r2SCAN+U predicts that F8 Mo1 Rb1 Sn2 (No. 2) has a formation energy of -2.63 eV/atom.

DFT (r2SCAN) predicts that Te4 Zr5 (No. 87) has a rms displacement at 298 K (Zr, c) of 0.082 Å, a rms displacement at 298 K (Zr, perpendicular to c) of 0.077 Å, a rms displacement at 298 K (Te, c) of 0.079 Å and a rms displacement at 298 K (Te, perpendicular to c) of 0.082 Å.

r2SCAN-L predicts that O6 Pt3 Zn1 (No. 65) (element: O) has a change of ¹⁷O's mean shielding with volume of -4.92 ppm per % and a largest span of ¹⁷O's shielding of 165 ppm.

DFT (r2SCAN) predicts that Bi2 Li1 O6 Pt1 (No. 14) has a field gradient Vzz (Li) of -0.08 ×10²¹ V/m², a field gradient's asymmetry (Li) of 0.65, a quadrupole coupling size (Li) of 0.078 MHz, a highest NQR line (Li) of 0.042 MHz, a field gradient Vzz (Bi) of -8.25 ×10²¹ V/m² and a field gradient's asymmetry (Bi) of 0.85.

r2SCAN+SOC predicts that MgHfAg4 (Cmmm) (at 6 GPa) has a volume of 17.1 Å³/atom.

r2SCAN+rVV10 predicts that Y5AuTe4 (I4/m) has a free path beyond which half of the heat is carried at 300 K by the Boltzmann equation in r2SCAN of 27.2 nm and a share of the heat-carrying phonons' scattering that is by four-phonon collisions at 300 K by the Boltzmann equation in r2SCAN of 10.9 %.

AM05 gives neutral v(Y) (next to 10 Al, 2 Au, 3 Pd and 2 Y) in Al4 Au1 Pd1 Y2 (No. 38) (32-atom cell, chemical potentials of the pure elements) (remark: doubtful: it includes the strain energy of another functional's geometry) a formation energy of 3.42 eV.

DFT (r2SCAN) predicts that Cu2 Si2 Yb1 (No. 139) (remark: metallic, and in good metals electrons carry most of the heat) has a bulk over shear modulus of 1.62, a longitudinal sound speed of 5.14 km/s, a transverse sound speed of 2.99 km/s, a mean sound speed of 3.32 km/s, a Debye temperature of 396 K and a minimum lattice thermal conductivity of 1.0 W/(m K). Experiment gives it a Debye temperature of 334 K (calorimetric, from 10-14 K fit, T^3 term includes electronic 4f contribution, low-temperature specific heat).

DFT (r2SCAN) predicts that Ag1 Rb1 S4 Sb2 (No. 5) has an electron effective mass of 0.42 m_e.

DFT (r2SCAN) gives Fe1 Ni1 Pt6 (No. 123) (ε_biax = -1% in the (001) plane) a density of states within about 0.2 eV of the Fermi level of 0.828 states/eV per atom and a largest spin moment on one atom of 3.592 μB.

r2SCAN + spin-orbit coupling gives Ge1 In1 La1 S4 (No. 4) a undoped Seebeck coefficient (best conducting, 900 K) of 573 μV/K, a undoped Seebeck coefficient (second, 900 K) of -526 μV/K and a undoped Seebeck coefficient (third, 900 K) of 140 μV/K.

HSE06+D3 predicts that Cl4 Cu1 Rb2 (No. 64) has a calculated least direct gap of 3.19 eV.